Task: estimate the SevenNet-l3i5 (machine-learned potential) result for LuZrAu4 (C2/m, no. 12).
Answer: cell volume 237.5 Å³, number of formula units Z 2 and volume per atom 19.80 Å³

Q: What does hybrid DFT (HSE06) give for K2CaSnO4 (I-4)?
A: The cell volume V is 312.0 Å³ and the number of formula units Z is 2.

Task: estimate the MACE-MPA-0 (machine-learned potential) result for Sc4CTeS (Imma).
Answer: cell volume 630.8 Å³ and number of atoms in the cell 28

Q: What does DFT (r2SCAN) give for BaSi2 (R-3m, no. 166)?
A: The cell volume V (hexagonal axes) is 476.5 Å³ and the number of atoms in the cell is 18.

Q: What does hybrid DFT (HSE06) give for La5Al3Ti3O18 (P3)?
A: The unit cell volume (Z = 1) is 337.0 Å³ and the volume per atom is 11.62 Å³.

Task: estimate the PBEsol+D3 result for CsSnO6I (P312).
Answer: unit cell volume (Z = 1) 164.7 Å³

Task: estimate the DFT (r2SCAN) result for YCo2Si (Cmcm, no. 63).
Answer: conventional cell volume (16 atoms) 246.9 Å³

Task: estimate the r²SCAN+rVV10 result for HfCuBi (I4/mmm, no. 139).
Answer: unit cell volume 266.3 Å³ and number of formula units Z 4

Task: estimate the r²SCAN+SOC result for GaAl2PSb2 (Imm2, no. 44).
Answer: unit-cell volume (12 atoms) 312.4 Å³ and volume per atom 26.04 Å³

Task: estimate the DFT (r2SCAN) result for CoIr2 (R-3m, no. 166).
Answer: unit cell volume (hexagonal axes, 18 atoms) 239.4 Å³ and volume per atom 13.30 Å³

Q: What does PET-OMat-S+D3(BJ) (machine-learned potential) give for Rb3LuCl6 (R-3)?
A: The cell volume V (hexagonal axes, Z = 3) is 1012 Å³ and the volume per atom is 33.74 Å³.

Task: estimate the DFT (PBEsol) result for β-Ga2Se3 (Cc).
Answer: unit cell volume 489.3 Å³ and number of formula units Z 4

Task: estimate the DFT (r2SCAN) result for Na3Sb5O13 (R3m, no. 160).
Answer: cell volume (hexagonal axes) 822.8 Å³ and number of formula units Z 3

Task: estimate the DFT (r2SCAN) result for Eu2(C2O4)(HPO3)2·4H2O (P-1).
Answer: volume of the unit cell (Z = 1) 324.0 Å³

Task: estimate the r²SCAN+D3(BJ) result for ordered In1.5Al0.5Se3 (Cm, no. 8).
Answer: unit cell volume 517.1 Å³, number of atoms in the cell 20 and volume per atom 25.85 Å³

Task: estimate the DFT (LDA) result for Ti4VCN4 (R3m).
Answer: unit cell volume (hexagonal axes, 30 atoms) 272.7 Å³ and volume per atom 9.089 Å³

Q: What does PET-OMAD-S (machine-learned potential) give for Ir3In2Al (P4/mmm, no. 123)?
A: The volume of the unit cell is 93.20 Å³ and the number of atoms in the cell is 6.

Task: estimate the B1WC result for NaLi2BiBr6 (R-3, no. 148).
Answer: volume of the conventional unit cell (hexagonal axes, Z = 3) 870.6 Å³ and volume per atom 29.02 Å³

Task: estimate the DFT (r2SCAN) result for LaRhO3 (Pnma).
Answer: volume of the conventional unit cell (Z = 4) 250.8 Å³

Task: estimate the DFT (r2SCAN) result for LuScGaAlO6 (R3).
Answer: volume of the conventional unit cell (hexagonal axes) 313.5 Å³, number of formula units Z 3 and volume per atom 10.45 Å³

Q: What does r²SCAN+rVV10 give for PdGeAs2 (Pmc21, no. 26)?
A: The cell volume (16 atoms) is 311.0 Å³.

Q: What does r²SCAN+rVV10 give for Zn(OH)2 (P21/c)?
A: The cell volume is 77.50 Å³ and the number of atoms in the cell is 10.

Q: What does r²SCAN+rVV10 give for SnO2 (I4/m, no. 87)?
A: The unit cell volume is 358.8 Å³ and the number of atoms in the cell is 24.

Task: estimate the DFT (r2SCAN) result for NbGe3 (P-1).
Answer: unit-cell volume 1444 Å³ and number of atoms in the cell 80